compound; space group; system; method; remark; result
tetragonal MnO2(100)/tetragonal CdSiAs2(110); -; -; r2SCAN+rVV10 with HSE06 band edges; -; "VBM of MnO2 relative to CdSiAs2 -1.27 eV; CBM of MnO2 relative to CdSiAs2 -0.946 eV"
AlN; -; S-Sc pair (SN–ScAl); DFT (r2SCAN); at or just beyond a band edge in HSE06; (0/-1) CTL above the VBM 5.06 eV
MgCdZn4S6; P3m1; -; DFT (PBEsol); -; "wavenumber of the lowest-lying optical phonon at the Brillouin zone centre (negative if imaginary) 29.52 cm-1; orientationally averaged electronic relative permittivity ε_r,∞ 5.726; isotropically averaged refractive index n(λ → ∞) 2.393"
BaAg2Au9; R-3m; -; DFT (r2SCAN); -; "Au–Au nearest-neighbor distance 2.71 Å; Ag–Au nearest-neighbor distance 3.00 Å; Ba–Au nearest-neighbor distance 3.25 Å"
Pb2ZnGe2O7; P-421m; -; DFT (r2SCAN); -; CBM effective mass 0.40 mₑ
Tl2PaI4Br2; C2/m; -; r2SCAN+rVV10; -; enthalpy of formation -1.1 eV atom⁻¹
SrLa4; I4/mmm; -; DFT (r2SCAN); -; computed E_gap 0.0 eV
FrMoBr6; C2/c; -; r2SCAN+U+rVV10; -; "magnetic Curie temperature 16 K; mean-field transition temperature T_MF 22 K; Θ_CW 22 K; magnon bandwidth 21 meV; spin-wave stiffness 82 meV Å²; exchange stiffness A 0.13 pJ/m"
KNaThCl6; P-31c; -; r2SCAN+rVV10; -; valence-band separation E_v1 − E_v2 0.00 eV
Cs3PO3S; P21/m; -; DFT (r2SCAN); -; "single-crystal elastic constant C44 14.5 GPa; single-crystal elastic constant C55 13.6 GPa; single-crystal elastic constant C66 10.9 GPa; single-crystal elastic constant C15 2.5 GPa; single-crystal elastic constant C25 2.8 GPa; single-crystal elastic constant C35 0.4 GPa"
TaW7; P4/mmm; -; the Boltzmann equation for a metal (on r2SCAN's electron-phonon coupling, with PBEsol's spin-orbit correction); -; "300 K mean free path of conduction electrons 25.6 nm; resistivity due to phonon scattering at 300 K, calculated with the r2SCAN functional and any correction for spin-orbit interaction 5.98 uOhm cm; electrical resistivity of a square nanowire 8 nm wide at 300 K (r2SCAN, with any SOC correction) 23.0 uOhm cm; Drude relaxation time at 300 K (r2SCAN, with any spin-orbit correction) 24.0 fs; resistivity along the most resistive direction divided by that along the least resistive (r²SCAN, any spin-orbit correction included) 1.02; lowest principal value of ρ_e-ph at 300 K from r2SCAN with any correction for spin-orbit interaction 5.94 uOhm cm"
C2H6IN; Pbca; -; rVV10; -; B_0 8 GPa
C7H4S3; C2/c; -; r2SCAN+rVV10; -; "m*_h,a 2.5 mₑ; hole effective mass along [010] 3.7 mₑ"
Dy3Ni13B2; P6/mmm; -; DFT (r2SCAN); -; "avg. Bader vol. (Dy) 15.0 Å³; avg. Bader vol. (Ni) 12.6 Å³; avg. Bader vol. (B) 7.6 Å³"
KLaMo2O8; P-3m1; -; hybrid DFT (HSE06); -; "computed E_g (direct) 5.67 eV; computed band gap with SOC 5.61 eV"
HfPd2; I4/mmm; -; DFT (r2SCAN); -; "single-crystal elastic constant C11 199 GPa; single-crystal elastic constant C12 185 GPa; single-crystal elastic constant C13 129 GPa; single-crystal elastic constant C33 259 GPa; single-crystal elastic constant C44 65.7 GPa; single-crystal elastic constant C66 101 GPa"
K3BiO3; I-43m; -; DFT (r2SCAN); -; "mean onsite force constant of the potassium atoms 46 N/m; mean onsite force constant of the bismuth atoms 318 N/m; mean onsite force constant of the oxygen atoms 123 N/m"
ZnCN2; I-42d; Zn interstitial migration, ion charge: 2, path: the easiest; HSE06 on a learned potential's paths; -; barrier height for migration 0.09 eV
Sc2In4O9; P-3c1; substitutional Tb impurity at the In site, site 4d at 1/3 2/3 0.31, in the growth that favours it most; r2SCAN with HSE06 band edges; -; formation energy at the VBM for charge state 0 0.18 eV
LuVS4; C2/c; -; DFT (PBEsol); -; wavenumber of the lowest-lying optical phonon at the Brillouin zone centre (negative if imaginary) 41.52 cm-1
TbPt4In (110) surface; F-43m; outermost layer 2 Pt, subsurface TbPt2In and, on the other side, outermost layer TbPt2In, subsurface 2 Pt; DFT (r2SCAN); -; "surface energy averaged over both terminations 1.36 J/m²; average tensile surface stress (τ_11 + τ_22)/2 1.2 N/m"
SrPmAgTe3; P21/m; -; r2SCAN+rVV10; -; valence-band separation E_v1 − E_v2 0.03 eV
Ca2Pb3O8; C2/m; -; DFT (PBEsol); -; "wavenumber of the lowest-lying optical phonon at the Brillouin zone centre (negative if imaginary) 72.47 cm-1; orientationally averaged electronic relative permittivity ε_r,∞ 4.673; isotropically averaged refractive index n(λ → ∞) 2.162"
Sc4BiSb2; I-42d; -; DFT (r2SCAN); -; "unscreened plasma frequency 1.00 eV; Fermi-surface rms average of v_F 1.84 ×10⁵ m/s; ρλ 98.1 ×10⁻¹⁶ Ω m²; minimum plasma frequency 0.99 eV; largest principal plasma frequency 1.01 eV; best-axis ρλ 94.6 ×10⁻¹⁶ Ω m²"